hybrid DFT (HSE06) gives a H_N center in non-crystalline Si3N4 (average over sites, Fermi level at the valence band maximum, referenced to the H2 and N2 molecules) (remark: this method failed its lab check in oxides; a learned potential made the glass; a lower structure may be missing; the carrier often lies away from the defect) a formation energy of the defect with charge -1 of 6.69 eV.

hybrid DFT (HSE06) gives an O_i center in non-crystalline silicon-nitrogen-oxygen (40 at.% Si, 40 at.% N and 20 at.% O) (site-averaged, electron reservoir at the VBM and atomic reservoir of O2 molecules) (remark: this method failed its lab check in oxides; a learned potential made the glass) a formation energy of the defect with charge 0 of -0.55 eV, a formation energy of the defect with charge -1 of 1.41 eV and a formation energy of the defect with charge -2 of 3.03 eV.

DFT (r2SCAN) gives a W_Hf center in non-crystalline hafnium-silicon-nitrogen-oxygen (18.2 at.% Hf, 18.2 at.% Si, 18.2 at.% N and 45.5 at.% O) (site-averaged, EF at the VBM, referenced to bcc W and hcp Hf) (remark: the same calculation in HSE06 failed its lab check in oxides; a learned potential made the glass) a formation energy of the defect with charge +2 of 2.17 eV, a formation energy of the defect with charge +1 of 3.68 eV, a formation energy of the defect with charge 0 of 5.84 eV and a formation energy of the defect with charge -1 of 8.85 eV.

DFT (r2SCAN) gives a B_Al center in non-crystalline aluminum-magnesium-oxygen (28.6 at.% Al, 14.3 at.% Mg and 57.1 at.% O) (average over sites, Fermi level at the valence band maximum, chemical potentials set to α-rhombohedral boron and face-centred cubic aluminum) (remark: the same calculation in HSE06 failed its lab check; a learned potential made the glass) a formation energy of the defect with charge +1 of 2.06 eV, a formation energy of the defect with charge 0 of 2.04 eV and a formation energy of the defect with charge -1 of 6.59 eV.

hybrid DFT (HSE06) gives an O_i center in non-crystalline aluminum-nitrogen-oxygen (42.9 at.% Al, 14.3 at.% N and 42.9 at.% O) (site-averaged, electron reservoir at the VBM and atomic reservoir of O2 molecules) (remark: this method failed its lab check in oxides; a learned potential made the glass) a formation energy of the defect with charge 0 of -0.70 eV and a formation energy of the defect with charge -2 of 3.46 eV.

DFT (r2SCAN) predicts that a Pd_Ta center in non-crystalline tantalum-oxygen (28.6 at.% Ta and 71.4 at.% O) (Δμ_Pd = 0 (fcc), Δμ_Ta = 0 (bcc), EF − E_VBM = 0, site average) (remark: the same calculation in HSE06 failed its lab check; a learned potential made the glass) has a formation energy of the defect with charge 0 of 11.27 eV, a formation energy of the defect with charge -1 of 12.01 eV, a formation energy of the defect with charge -2 of 13.50 eV, a formation energy of the defect with charge -3 of 15.31 eV and a formation energy of the defect with charge -4 of 18.70 eV.

DFT (r2SCAN) gives a N_O center in non-crystalline aluminum-silicon-oxygen (25 at.% Al, 12.5 at.% Si and 62.5 at.% O) (average over sites, Fermi level at the valence band maximum, referenced to the N2 and O2 molecules) (remark: the same calculation in HSE06 failed its lab check; a learned potential made the glass) a formation energy of the defect with charge +1 of 4.76 eV, a formation energy of the defect with charge 0 of 5.05 eV and a formation energy of the defect with charge -1 of 6.66 eV.

RPA+ on HSE06's orbitals predicts that a cation–anion Schottky pair in cesium fluoride (rock-salt) has an E_f (infinitely separated, fully charged defects) of 1.87 eV.

DFT (r2SCAN) predicts that La on In's site in amorphous In2O3 (mean over sites, Fermi level at the valence band's top, against double hcp La and tetragonal In) (remark: the same calculation in HSE06 failed its lab check; a learned potential made the glass) has a formation energy of the defect with charge +1 of -4.29 eV and a formation energy of the defect with charge 0 of -4.24 eV.

DFT (r2SCAN) predicts that a Ti_Al center in non-crystalline lanthanum-aluminum-oxygen (20 at.% La, 20 at.% Al and 60 at.% O) (average over sites, Fermi level at the VBM, μ_Ti from ω-Ti and μ_Al from fcc Al) (remark: the same calculation in HSE06 failed its lab check; a learned potential made the glass) has a formation energy of the defect with charge +1 of -2.11 eV, a formation energy of the defect with charge 0 of 0.84 eV and a formation energy of the defect with charge -1 of 4.72 eV.

DFT (r2SCAN) gives a W_Ga center in non-crystalline indium-gallium-zinc-oxygen (14.3 at.% In, 14.3 at.% Ga, 14.3 at.% Zn and 57.1 at.% O) (site average, Fermi energy at the valence-band edge, relative to body-centred cubic tungsten and alpha-phase gallium) (remark: the same calculation in HSE06 failed its lab check; a learned potential made the glass) a formation energy of the defect with charge +3 of -4.66 eV, a formation energy of the defect with charge +2 of -2.56 eV and a formation energy of the defect with charge +1 of -1.32 eV.

DFT (r2SCAN) gives a S_Al center in non-crystalline aluminum-hafnium-oxygen (25 at.% Al, 12.5 at.% Hf and 62.5 at.% O) (mean over sites, Fermi level at the valence band's top, against orthorhombic S8 and fcc Al) (remark: the same calculation in HSE06 failed its lab check; a learned potential made the glass) a formation energy of the defect with charge +3 of 2.87 eV, a formation energy of the defect with charge +2 of 5.48 eV, a formation energy of the defect with charge +1 of 5.62 eV and a formation energy of the defect with charge 0 of 8.37 eV.

DFT (r2SCAN) predicts that interstitial Ni in amorphous Y2O3 (mean over sites, Fermi level at the valence band's top, against fcc Ni) (remark: the same calculation in HSE06 failed its lab check; a learned potential made the glass) has a formation energy of the defect with charge +3 of -2.95 eV, a formation energy of the defect with charge +2 of -2.54 eV, a formation energy of the defect with charge +1 of -0.77 eV and a formation energy of the defect with charge 0 of 1.81 eV.

hybrid DFT (HSE06) gives a Cl_i center in non-crystalline silicon-oxygen (33.3 at.% Si and 66.7 at.% O) (site-averaged, electron reservoir at the VBM and atomic reservoir of Cl2 molecules) (remark: this method failed its lab check; a learned potential made the glass; HSE06 spreads holes too much in silica) a formation energy of the defect with charge +1 of -0.44 eV, a formation energy of the defect with charge 0 of 1.26 eV and a formation energy of the defect with charge -1 of 4.67 eV.

DFT (r2SCAN) gives an Ag_i center in non-crystalline zirconium-silicon-oxygen (16.7 at.% Zr, 16.7 at.% Si and 66.7 at.% O) (site average, EF = Ev, relative to fcc Ag metal) (remark: the same calculation in HSE06 failed its lab check; a learned potential made the glass) a formation energy of the defect with charge +2 of -1.68 eV, a formation energy of the defect with charge +1 of -1.63 eV, a formation energy of the defect with charge 0 of 2.15 eV and a formation energy of the defect with charge -1 of 5.85 eV.